Calculated properties

Formula  Symmetry  Method  Result
Lu(ClO$_4$)$_3$·3H$_2$O  P$\bar{1}$  r2SCAN+rVV10  electron effective mass for density of states calculations 0.63 m_e; effective density of states at the conduction band edge at room temperature 1.3e+19 cm^-3; splitting between the lowest and second-lowest conduction bands 0.27 eV; valence band DOS mass 18 m_e; effective valence band density of states (300 K) 2e+21 cm^-3; ΔE(VB1–VB2) 0.00 eV
KNaZrS$_3$  C2/c  r2SCAN+rVV10  electron effective mass for density of states calculations 2.2 m_e; effective density of states at the conduction band edge at room temperature 7.9e+19 cm^-3; splitting between the lowest and second-lowest conduction bands 0.50 eV; valence-band hole effective mass 1.3 m_e; valence band DOS mass 1.3 m_e; effective valence band density of states (300 K) 3.8e+19 cm^-3
AlSbO$_4$  Pnc2  r²SCAN  electron effective mass for density of states calculations 0.33 m_e; effective density of states at the conduction band edge at room temperature 4.9e+18 cm^-3; splitting between the lowest and second-lowest conduction bands 3.20 eV; valence-band hole effective mass 2.7 m_e; valence band DOS mass 4.7 m_e; effective valence band density of states (300 K) 2.6e+20 cm^-3
CsNaPtF$_6$  P312  r²SCAN  electron effective mass for density of states calculations 15 m_e; effective density of states at the conduction band edge at room temperature 1.5e+21 cm^-3; splitting between the lowest and second-lowest conduction bands 0.00 eV; valence-band hole effective mass 27 m_e; valence band DOS mass 35 m_e; effective valence band density of states (300 K) 5.1e+21 cm^-3
Na$_5$InBr$_6$  C2/m  r2SCAN+rVV10  electron effective mass for density of states calculations 1.2 m_e; effective density of states at the conduction band edge at room temperature 3.4e+19 cm^-3; splitting between the lowest and second-lowest conduction bands 0.66 eV; valence-band hole effective mass 2.6 m_e; valence band DOS mass 5.9 m_e; effective valence band density of states (300 K) 3.6e+20 cm^-3
BaSrZnWO6  F-43m  r²SCAN  electron effective mass for density of states calculations 4.0 m_e; effective density of states at the conduction band edge at room temperature 2e+20 cm^-3; splitting between the lowest and second-lowest conduction bands 0.57 eV; valence-band hole effective mass 0.88 m_e; valence band DOS mass 10 m_e; effective valence band density of states (300 K) 8e+20 cm^-3
Sc$_2$PdPtSb$_2$  Pm  r²SCAN  electron effective mass for density of states calculations 1.1 m_e; effective density of states at the conduction band edge at room temperature 2.8e+19 cm^-3; splitting between the lowest and second-lowest conduction bands 0.15 eV; valence-band hole effective mass 0.36 m_e; valence band DOS mass 1.1 m_e; effective valence band density of states (300 K) 2.9e+19 cm^-3
AgPdF$_4$  P2$_1$/c  r²SCAN  electron effective mass for density of states calculations 2.8 m_e; effective density of states at the conduction band edge at room temperature 1.2e+20 cm^-3; energy offset of the next same-spin conduction band 0.00 eV; valence-band hole effective mass 3.6 m_e; valence band DOS mass 4.4 m_e; effective valence band density of states (300 K) 2.3e+20 cm^-3
CsNpSnSe3  P21/m  r2SCAN+rVV10  electron effective mass for density of states calculations 0.55 m_e; effective density of states at the conduction band edge at room temperature 1e+19 cm^-3; energy offset of the next same-spin conduction band 0.58 eV; energy offset to the CBM of the other spin channel 0.06 eV; valence-band hole effective mass 0.91 m_e; valence band DOS mass 1.9 m_e
CaTiSb(PO$_4$)$_3$  R3c  r²SCAN  electron effective mass for density of states calculations 14 m_e; effective density of states at the conduction band edge at room temperature 1.3e+21 cm^-3; splitting between the lowest and second-lowest conduction bands 0.00 eV; valence-band hole effective mass 13 m_e; valence band DOS mass 19 m_e; effective valence band density of states (300 K) 2.1e+21 cm^-3
KMgNpTe$_3$  P2$_1$/m  r2SCAN+rVV10  electron effective mass for density of states calculations 1.2 m_e; effective density of states at the conduction band edge at room temperature 3.2e+19 cm^-3; energy offset of the next same-spin conduction band 0.07 eV; valence-band hole effective mass 3.6 m_e; valence band DOS mass 3.0 m_e; effective valence band density of states (300 K) 1.3e+20 cm^-3
RuAs$_3$  P$\bar{1}$  r²SCAN  electron effective mass for density of states calculations 0.80 m_e; effective density of states at the conduction band edge at room temperature 1.8e+19 cm^-3; splitting between the lowest and second-lowest conduction bands 0.36 eV; valence-band hole effective mass 1.5 m_e; valence band DOS mass 2.1 m_e; effective valence band density of states (300 K) 7.4e+19 cm^-3